Computed values

TeO2 (Pmc21) by r2SCAN+rVV10 → mean electron mass 0.97 m_e
CsKSe (P4₂/mmc) by SG4 → mean electron mass 0.34 m_e
C₇H₃F₂N (P2₁/m), P = 6 GPa by r2SCAN+D3(BJ)-ATM → mean electron mass 3.58 m_e
Sr2MoO5 (I4mm), on the lattice of Ba2MoO5 by HSE06 (remark: doubtful) → mean electron mass 4.84 m_e
Ca₃GaN₃ (P2₁/c) by r²SCAN → mean electron mass 0.32 m_e
C₁₄H₈F₆N₂ (P2₁/c) by r2SCAN+rVV10 → mean electron mass 19.00 m_e
Rb₅AuI₄ (I4/mmm) by PBEsol → mean electron mass 0.59 m_e
K₃NaCu₂F₉ (P3̄m1) by r²SCAN → mean electron mass 21.00 m_e
β-BeO by r²SCAN → mean electron mass 0.59 m_e
Rb3EuSb2O6 (P-3m1) by r²SCAN → mean electron mass 6.60 m_e
InAt (Cmcm) by r2SCAN+rVV10 → mean electron mass 0.17 m_e
Ga₂InAs₃ (Cmc2₁) by r²SCAN → mean electron mass 0.04 m_e
SnO (Pmn2₁) by r2SCAN+rVV10 → mean electron mass 0.34 m_e
CaGaAsO (P6₃mc), under +1.5% shear between [0001] and [11̄00] by r²SCAN (remark: doubtful) → mean electron mass 0.29 m_e
MnCr₂F₈ (I4̄2m) by r2SCAN+U → mean electron mass 3.60 m_e
RbKAu₄P₂ (I4̄m2) by r2SCAN+rVV10 → mean electron mass 0.40 m_e
LiNiO2 (P21/c) by r2SCAN+U → mean electron mass 4.20 m_e
SnC2N2Te2 (P-1) by LAK (remark: doubtful) → mean electron mass 1.13 m_e
SrWS4 (I41/a) by r2SCAN+SOC → mean electron mass 0.94 m_e
Na₂SiTeO₆ (R3) by r²SCAN → mean electron mass 0.54 m_e
Tl₂FeSnCl₆ (P1̄) by r2SCAN+U+rVV10 → mean electron mass 1.90 m_e
GaVO₄ (Cmcm) by AM05 → mean electron mass 2.66 m_e
CAl₄Cl₆O (R3m) by r2SCAN+D3(BJ) → mean electron mass 1.49 m_e
Na₂MgI₄ (I4/mmm) by TASK → mean electron mass 0.55 m_e
NaCaCl₃ (R3̄) by r2SCAN+rVV10 → mean electron mass 0.44 m_e
Cs₂CaZnF₆ (P3̄m1) by r²SCAN → mean electron mass 0.53 m_e
hexagonal diamond Si, under +2.25% shear between [112̄0] and [0001] by sX-LDA (remark: doubtful) → mean electron mass 0.26 m_e; vs experiment: unstrained Si (phase not stated): electron mass 0.19 m_e (light electrons (smaller of two masses))
Rb₂MgZnF₆ (Fm3̄m) by TASK → mean electron mass 0.62 m_e
ZrTiNi₂Sn₂ (Pm) by r²SCAN → mean electron mass 0.73 m_e
CsIF (I4/mmm) by PBEsol → mean electron mass 0.85 m_e
Ge₂SnF₈ (C2/m) by LDA → mean electron mass 1.28 m_e
CsSrCO3F (P-6m2), -1% biaxial strain in the (11-20) plane by GLLB-SC → mean electron mass 0.55 m_e